DFT results

formula & space group & functional & result \\
\hline
Al3Ga3S6TeSe2 & Cm & r2SCAN meta-GGA & cell volume 708.8 Å³; number of atoms in the cell 30; volume per atom 23.63 Å³ \\
Co$_{3}$NiAl$_{4}$ & Im$\bar{3}$m & MEAM (force field) & cell volume (Z = 2) 187.7 Å³ \\